Calculated properties

Formula & Symmetry & Method & Result \\
\hline
RuZnLa$_2$O$_6$ & R-3, #148 & r²SCAN & lanthanum electric field gradient (V$_{zz}$) 9.93 ×10²¹ V/m²; quadrupole asymmetry parameter for lanthanum 0.00; magnitude of the La quadrupole coupling constant 49.5 MHz; highest-frequency La NQR line 10.6 MHz; zinc electric field gradient (V$_{zz}$) 1.43 ×10²¹ V/m²; quadrupole asymmetry parameter for zinc 0.00 \\
MnCrV$_6$ & Amm2, #38 & r²SCAN & chromium electric field gradient (V$_{zz}$) -1.01 ×10²¹ V/m²; quadrupole asymmetry parameter for chromium 0.02; magnitude of the Cr quadrupole coupling constant 3.68 MHz; highest-frequency Cr NQR line 1.84 MHz; manganese electric field gradient (V$_{zz}$) -0.61 ×10²¹ V/m²; quadrupole asymmetry parameter for manganese 0.25 \\
SrP2O6 & C2/c & r²SCAN & strontium electric field gradient (V$_{zz}$) 3.80 ×10²¹ V/m²; quadrupole asymmetry parameter for strontium 0.58; magnitude of the Sr quadrupole coupling constant 28.1 MHz; highest-frequency Sr NQR line 4.55 MHz; phosphorus electric field gradient (V$_{zz}$) -7.53 ×10²¹ V/m²; quadrupole asymmetry parameter for phosphorus 0.52 \\
NbGdSrBaO$_6$ & P-1, #2 & r²SCAN & barium electric field gradient (V$_{zz}$) 3.28 ×10²¹ V/m²; quadrupole asymmetry parameter for barium 0.94; magnitude of the Ba quadrupole coupling constant 18.7 MHz; highest-frequency Ba NQR line 10.6 MHz; strontium electric field gradient (V$_{zz}$) -6.80 ×10²¹ V/m²; quadrupole asymmetry parameter for strontium 0.33 \\
CdSrTlBr$_5$ & C2/c, #15 & r2SCAN+rVV10 & cadmium electric field gradient (V$_{zz}$) -3.49 ×10²¹ V/m²; quadrupole asymmetry parameter for cadmium 0.53 \\
Cr$_4$AlCuS$_8$ & F-43m, #216 & r²SCAN & copper electric field gradient (V$_{zz}$) 0.048 ×10²¹ V/m²; quadrupole asymmetry parameter for copper 0.00; magnitude of the Cu quadrupole coupling constant 0.256 MHz; highest-frequency Cu NQR line 0.128 MHz; aluminum electric field gradient (V$_{zz}$) 0.096 ×10²¹ V/m²; quadrupole asymmetry parameter for aluminum 0.00 \\
ScLi$_2$SbO & P4/mmm, #123 & r²SCAN & lithium electric field gradient (V$_{zz}$) -0.21 ×10²¹ V/m²; quadrupole asymmetry parameter for lithium 0.20; magnitude of the Li quadrupole coupling constant 0.203 MHz; highest-frequency Li NQR line 0.102 MHz; scandium electric field gradient (V$_{zz}$) -7.42 ×10²¹ V/m²; quadrupole asymmetry parameter for scandium 0.00 \\
PaK$_2$RbS$_4$ & P2/m, #10 & r2SCAN+rVV10 & rubidium electric field gradient (V$_{zz}$) -6.58 ×10²¹ V/m²; quadrupole asymmetry parameter for rubidium 0.67; magnitude of the Rb quadrupole coupling constant 21.2 MHz; highest-frequency Rb NQR line 11.4 MHz; protactinium electric field gradient (V$_{zz}$) -30.7 ×10²¹ V/m²; quadrupole asymmetry parameter for protactinium 0.97 \\